| compound | space group | theory | result |
|---|---|---|---|
| GaAlN2 | R-3m | r2SCAN | cell volume V (hexagonal axes) 211.7 Å³; number of formula units Z 6 |
| CaBa5 | #123 | AM05 | unit-cell volume 315.6 Å³; number of atoms in the cell 6 |
| Re6Ba2S11 | #167 | r2SCAN | unit cell volume (hexagonal axes) 2378 Å³; number of atoms in the cell 114 |
| K2CsBr3 | #164 | rev-vdW-DF2 | cell volume 238.2 Å³; number of atoms in the cell 6; volume per atom 39.71 Å³ |
| PbIn2ICl5 | #1 | PBEsol | unit cell volume 272.1 Å³; number of formula units Z 1; volume per atom 30.23 Å³ |
| Al6CuRu2 | #12 | PBE | conventional cell volume (Z = 2) 255.7 Å³; volume per atom 14.21 Å³ |
| AgZrGe2 | #129 | HSE12s | unit cell volume 144.0 Å³; number of formula units Z 2 |
| GaAgTe2 | #115 | LDA | cell volume V 115.2 Å³; number of formula units Z 1 |
| PbPtO4 | I41md | r2SCAN | unit cell volume (Z = 4) 297.5 Å³ |
| Au4Fe | #139 | r2SCAN | unit-cell volume (Z = 2) 166.0 Å³; volume per atom 16.60 Å³ |
| α-Sn | #227 | PBEsol | unit cell volume (8 atoms) 280.3 Å³ |
| Au8Ni | #139 | PET-OMat-S (machine-learned potential) | unit-cell volume 309.0 Å³; number of formula units Z 2 |
| PdO2 | #164 | optB86b-vdW | conventional cell volume (3 atoms) 34.41 Å³ |
| AlLaO3 | #140 | PBE | unit cell volume 223.7 Å³; number of atoms in the cell 20; volume per atom 11.19 Å³ |
| GaAg2CaGe | #107 | MACE-MPA-0 (machine-learned potential) | cell volume V (Z = 2) 211.5 Å³ |
| BaFePdP2 | F222 | r2SCAN | cell volume V 405.2 Å³; number of formula units Z 4 |
| Ga2Ge | C2 | r2SCAN | volume of the conventional unit cell 3015 Å³; number of atoms in the cell 144; volume per atom 20.94 Å³ |
| W2N | Pnnm | SevenNet-0 (machine-learned potential) | unit-cell volume 73.88 Å³; number of atoms in the cell 6 |
| NaNbO3 | P4mm | r2SCAN | cell volume V (5 atoms) 62.25 Å³ |
| CoTiZr | #74 | r2SCAN | conventional cell volume (12 atoms) 193.6 Å³; volume per atom 16.13 Å³ |
| Ca3Rh5As | R-3m | r2SCAN+rVV10 | conventional cell volume (hexagonal axes, Z = 6) 935.8 Å³ |
| In2Se5 | #9 | r2SCAN+D3(BJ) | unit-cell volume 778.5 Å³; number of atoms in the cell 28 |
| CdNa6O4 | #137 | r2SCAN | unit cell volume 315.9 Å³; number of atoms in the cell 22 |
| Mo3NP | #63 | PBEsol | unit-cell volume (20 atoms) 248.9 Å³ |